First-principles data

We ran r²SCAN on a (11-1)-oriented Cd5ZnO6 surface (C2/m, No. 12) (O termination above 2 Cd) and found that its outward relaxation of surface O atoms relative to the slab center is -0.14 Å.